* Y2PdGe3 [Pmm2]: DFT (r2SCAN) average Bader volume of Y 16.1 Å³, average Bader volume of Pd 23.6 Å³, average Bader volume of Ge 22.9 Å³
* LaY7O12 [I2_12_12_1], CB electrons: r2SCAN with spin–orbit coupling absolute Seebeck coefficient S(T = 900 K) at doping level N = 1e+18 cm⁻³ -571 μV/K, absolute Seebeck coefficient S(T = 900 K) at doping level N = 1e+19 cm⁻³ -374 μV/K, absolute Seebeck coefficient S(T = 900 K) at doping level N = 1e+20 cm⁻³ -186 μV/K, absolute Seebeck coefficient S(T = 900 K) at doping level N = 1e+21 cm⁻³ -35 μV/K
* V14MoRh [P4/mmm]: DFT (r2SCAN) average Bader volume of V 12.5 Å³, average Bader volume of Mo 18.9 Å³, average Bader volume of Rh 20.1 Å³
* CaMnTeO6 [P-31c]: r2SCAN+U bulk/shear modulus ratio 1.90, speed of sound (longitudinal) 6.47 km/s, shear-wave speed cs 3.59 km/s, average elastic wave velocity vm 4.00 km/s, Debye temperature (ΘD) 515 K, amorphous limit of the lattice thermal conductivity 1.4 W/m·K
* Pd2MnSi [Cmcm]: DFT (r2SCAN) reflectance at 450 nm 48 %, reflectance at 550 nm 51 %, reflectance at 633 nm 53 %, reflectance at 650 nm 53 %
* RuCo7Si8 [R3], neutral Co vacancy (site 2 of 3), relative to the pure elements, supercell of 32 atoms: vdW-DF2 (remark: doubtful: it includes the strain energy of another functional's geometry) formation enthalpy 0.41 eV
* BaMg2O3 [Immm], interstitial He atom: DFT (r2SCAN) single-atom helium binding energy in the host -1.50 eV, relaxation volume of one He interstitial 4.8 Å³, change in total magnetic moment of the cell on adding one He atom 0.00 Bohr magnetons
* BaBeF4 [Pnma]: DFT (r2SCAN) mh* (∥ b) 8.7 m0, c-axis hole effective mass 22 m0, mh* (∥ a) 40 m0